Computed values

- TaB2 in I41/amd: PBEsol with spin–orbit coupling superconducting gap parameter Δ 1.1 meV, relative spread of the superconducting gap 24 %, London penetration length 30 nm, coherence length ξ 100 nm, phonon-enhanced Sommerfeld coefficient 3.6 mJ/(K² mol of formula units), total DOS at the Fermi level (both spins) 0.30 per eV per atom
- ThCu2 in P6/mmm: PBEsol with spin–orbit coupling superconducting gap parameter Δ 0.10 meV, London penetration length 55 nm, coherence length ξ 590 nm, phonon-enhanced Sommerfeld coefficient 7.7 mJ/(K² mol of formula units), total DOS at the Fermi level (both spins) 0.72 per eV per atom, ω<sub>p</sub> 4.4 eV
- Nb2Se in C2/m: r²SCAN superconducting gap parameter Δ 0.47 meV, relative spread of the superconducting gap 47 %, London penetration length 100 nm, coherence length ξ 79 nm, phonon-enhanced Sommerfeld coefficient 6.0 mJ/(K² mol of formula units), total DOS at the Fermi level (both spins) 0.52 per eV per atom
- L12 NbRu<sub>3</sub>: r²SCAN superconducting gap parameter Δ 1.2 meV, relative spread of the superconducting gap 58 %, London penetration length 33 nm, coherence length ξ 59 nm, phonon-enhanced Sommerfeld coefficient 17 mJ/(K² mol of formula units), total DOS at the Fermi level (both spins) 0.99 per eV per atom
- CrB-type ThCo: r²SCAN superconducting gap parameter Δ 0.073 meV, London penetration length 44 nm, coherence length ξ 1100 nm, phonon-enhanced Sommerfeld coefficient 4.6 mJ/(K² mol of formula units), total DOS at the Fermi level (both spins) 0.67 per eV per atom, ω<sub>p</sub> 5.4 eV
- HfB<sub>12</sub> in Fm-3m: r²SCAN superconducting gap parameter Δ 1.0 meV, relative spread of the superconducting gap 15 %, London penetration length 41 nm, coherence length ξ 120 nm, phonon-enhanced Sommerfeld coefficient 5.6 mJ/(K² mol of formula units), total DOS at the Fermi level (both spins) 0.09 per eV per atom
- Sr<sub>2</sub>AgAl<sub>3</sub> in Cm: r²SCAN superconducting gap parameter Δ 0.21 meV, relative spread of the superconducting gap 32 %, London penetration length 69 nm, coherence length ξ 280 nm, phonon-enhanced Sommerfeld coefficient 15 mJ/(K² mol of formula units), total DOS at the Fermi level (both spins) 0.67 per eV per atom
- MgNb<sub>3</sub>S<sub>6</sub> in P6<sub>3</sub>22: r²SCAN superconducting gap parameter Δ 0.13 meV, relative spread of the superconducting gap 51 %, London penetration length 98 nm, coherence length ξ 390 nm, phonon-enhanced Sommerfeld coefficient 11 mJ/(K² mol of formula units), total DOS at the Fermi level (both spins) 0.34 per eV per atom